DFT results

Crystal & Space group & Case & Method & Remark & Result \\
\hline
cubic Cu$_3$HfTe$_4$ & P$\bar{4}$3m & - & r2SCAN+rVV10 & - & formation energy -0.38 eV atom⁻¹ \\
monoclinic AgMnCl$_4$ & C2/c & - & r2SCAN+U+rVV10 & - & effective hole mass along a direction tilted 6° from the normal to the b–c plane 1.3 m_e; hole mass 6° off the c-axis 4.2 m_e; effective hole mass parallel to b 5.6 m_e \\
tetragonal ADA (NH$_6$AsO$_4$) & - & CB electrons & r2SCAN + spin-orbit coupling & - & maximum PF/τ at room temperature 3.0 ×10¹⁰ W/(m K² s); maximum PF/τ at 600 K 8.3 ×10¹⁰ W/(m K² s); maximum PF/τ at 900 K 15 ×10¹⁰ W/(m K² s) \\
tetragonal CdPt$_5$Pd$_2$ & I4/mmm & shear strain of +3.6% between the [001] and [100] directions & DFT-PBEsol & - & N(E) within ~0.2 eV of E$_F$ 1.160 states/eV per atom; shearing stress (τ) 3.211 GPa \\
orthorhombic Cs$_8$As$_2$Te & Immm & - & r2SCAN+rVV10 & - & distance to the convex hull 0.0 meV atom⁻¹; cohesion energy 2.04 eV atom⁻¹; density ρ 4.49 g/cm3; ΔE$_f$ with SOC -0.688 eV atom⁻¹ \\
hexagonal Mn$_6$NiBi$_2$ & P$\bar{6}$2m & (10$\bar{1}$0)-plane biaxial strain: -3%, cell clamped out of plane & HSE03 & - & calculated energy band gap 0.00 eV \\
fcc Fe & - & substitutional silver impurity, on 1 of 27 sublattice sites & DFT-PBEsol & doubtful & N(E) within ~0.4 eV of E$_F$ 1.389 states/eV per atom; spin polarisation in the vicinity of the Fermi level 1.21 %; M$_{tot}$ per cell 6.498 μ_B; maximum spin magnetic moment on a single atom 1.345 μ_B \\
orthorhombic ScAgSi & Pnma & - & DFT-r2SCAN & - & interband contribution to ε$_2$ at 0.5 eV 17; interband contribution to ε$_2$ at 0.75 eV 18; interband contribution to ε$_2$ at 1 eV 23; interband contribution to ε$_2$ at 1.25 eV 27; interband contribution to ε$_2$ at 1.5 eV 30; interband contribution to ε$_2$ at 2 eV 27 \\